Calculated properties

Compound  Functional  Remark  Optical dielectric constant  ε_static
non-crystalline ITZO (Sn:In:Zn = 42:37:21)  r²SCAN+rVV10  a learned potential made the glass  4.35  16.5
non-crystalline Ta-Si-Al-Ti-O (cation ratio Ta:Si:Al:Ti = 51:19:15:15)  r²SCAN+rVV10  a learned potential made the glass  3.73  13.8